YSeBr (space group Pmmn)
functional: r²SCAN+D4
formation energy per atom: -2.18 eV/atom